LaCu2BiO2Se2 (P4mm), biaxially strained by +1.5% in the (100) plane / MACE-MPA-0 (machine-learned potential) / energy relative to the unstrained cell 3.027 meV/atom / mean in-plane stress, positive in tension 1.736 GPa
Ti2Co3Ni2Al3 (P4mm), +4.5% uniaxial deformation along [100], cell otherwise fixed / CHGNet 0.3.0 (machine-learned potential) / energy relative to the unstrained cell 12.91 meV/atom / uniaxial stress, positive in tension 7.181 GPa
Ce2N2Se (P-3m1), biaxially strained by -2% in the (0001) plane / r2SCAN+rVV10+SOC / energy relative to the unstrained cell 11.29 meV/atom / mean in-plane stress, positive in tension -5.106 GPa
CdZn4Se5 (R3m), biaxially strained by -2.25% in the (0001) plane / vdW-DF2 / energy relative to the unstrained cell 8.314 meV/atom / mean in-plane stress, positive in tension -2.203 GPa
Cs4Tl4Te4SeS (P-1), -2.25% equibiaxial strain in (001), other strain components zero / PET-OMat-S+D3(BJ) (machine-learned potential) / energy relative to the unstrained cell 4.899 meV/atom / mean in-plane stress, positive in tension -0.857 GPa
Sc3RuAg2 (P4/mmm), +2% uniaxial strain along [001] / PET-OMat-S (machine-learned potential) / energy relative to the unstrained cell 1.666 meV/atom / uniaxial stress, positive in tension 1.355 GPa
Sr2AgHgBi2 (P3m1), biaxially strained by +1.5% in the (0001) plane / MACE-MPA-0 (machine-learned potential) / energy relative to the unstrained cell 1.753 meV/atom / mean in-plane stress, positive in tension 0.566 GPa
Zr2MoSi2 (P4/mbm), +1.8% shear strain between [110] and [001] / PET-OMAD-S (machine-learned potential) / energy relative to the unstrained cell 1.921 meV/atom / shear stress 2.071 GPa
SrPb3S4 (R-3m), +0.5% uniaxial strain along [1-100] / r²SCAN / energy relative to the unstrained cell 0.136 meV/atom / uniaxial stress, positive in tension 0.327 GPa
Mg2AgGaTe4 (I-42m), +3% axial strain in the [001] direction / r2SCAN+SOC / energy relative to the unstrained cell 2.365 meV/atom / uniaxial stress, positive in tension 0.819 GPa
MgHgSe2 (P-4m2), +3.6% biaxial strain in the (001) plane / r²SCAN / energy relative to the unstrained cell 8.772 meV/atom / mean in-plane stress, positive in tension 1.376 GPa
In4Sn (C2/m), biaxially strained by -1.5% in the (001) plane / r²SCAN (remark: doubtful) / energy relative to the unstrained cell 3.410 meV/atom
TaNbN2 (P-3m1), biaxially strained by -0.75% in the (11-20) plane / PET-OMat-S (machine-learned potential) / energy relative to the unstrained cell 2.522 meV/atom / mean in-plane stress, positive in tension -4.848 GPa
L12 Fe3Pt, biaxially strained by -1.5% in the (111) plane / HSE (remark: doubtful: the cells may be in different spin or electronic states, so their differences needn't come from the stated change) / energy relative to the unstrained cell -32.85 meV/atom / mean in-plane stress, positive in tension -5.120 GPa
TiSn2Pt2Se10 (P3m1), -1.2% axial strain in the [1-100] direction / rev-vdW-DF2 / energy relative to the unstrained cell 1.060 meV/atom / uniaxial stress, positive in tension -1.213 GPa
Sn2PtS3Se3 (P3m1), +1.2% axial strain in the [0001] direction / LDA (remark: doubtful: it relaxed to a cell whose proportions differ from the given one's by over 8%) / energy relative to the unstrained cell 0.307 meV/atom / uniaxial stress, positive in tension 0.362 GPa
Ba3HfZrTiO9 (P3m1), +2% biaxial strain in the (0001) plane, other dimensions held / r²SCAN / energy relative to the unstrained cell 13.76 meV/atom / mean in-plane stress, positive in tension 7.515 GPa
Ga3AlN4 (I-42m), -3% uniaxial strain along [001] / r²SCAN / energy relative to the unstrained cell 5.541 meV/atom / uniaxial stress, positive in tension -4.977 GPa
GaAl3N2P2 (Pm), +3% uniaxial strain along [001] / r²SCAN / energy relative to the unstrained cell 7.640 meV/atom / uniaxial stress, positive in tension 5.570 GPa
Ta4N3 (I4/mmm), +2.4% uniaxial strain along [001] / PET-OMat-S (machine-learned potential) / energy relative to the unstrained cell 10.22 meV/atom / uniaxial stress, positive in tension 11.06 GPa
AuInTe2 (P1), biaxially strained by +0.8% in the (001) plane / r²SCAN / energy relative to the unstrained cell 0.693 meV/atom / mean in-plane stress, positive in tension 0.418 GPa
Al2Ga2SbAs3 (Pmm2), -0.75% biaxial strain in the (001) plane / GFN1-xTB (tight binding) / energy relative to the unstrained cell 0.651 meV/atom / mean in-plane stress, positive in tension -0.581 GPa
Fe2Co7Pt3 (Cm), biaxially strained by -3% in the (001) plane / EAM (force field) / energy relative to the unstrained cell 23.23 meV/atom / mean in-plane stress, positive in tension -11.17 GPa
C54-TiSi2, +1.2% axial strain in the [001] direction / PET-OMat-S (machine-learned potential) / energy relative to the unstrained cell 2.234 meV/atom / uniaxial stress, positive in tension 4.018 GPa